Computed values

kyanite-type Al$_{2}$GeO$_{5}$ by r²SCAN → mean polar LO phonon energy 95 meV
VCoGe [F-43m] by r²SCAN → mean polar LO phonon energy 47 meV
ZnHgMg$_{2}$S$_{4}$ [I$\bar{4}$2m] by r²SCAN → mean polar LO phonon energy 33 meV
SmTlS$_{2}$ [R$\bar{3}$m] by r2SCAN+rVV10 and r2SCAN → mean polar LO phonon energy 29 meV
TbCsS$_{2}$ [P6$_{3}$/mmc] by r2SCAN+rVV10 and r2SCAN → mean polar LO phonon energy 33 meV
barium pyrovanadate (Ba$_{2}$V$_{2}$O$_{7}$) [P$\bar{1}$] by r²SCAN → mean polar LO phonon energy 39 meV
Cu$_{2}$BaGeSe$_{4}$ [P3$_{1}$21] by r2SCAN+rVV10 and r2SCAN → mean polar LO phonon energy 20 meV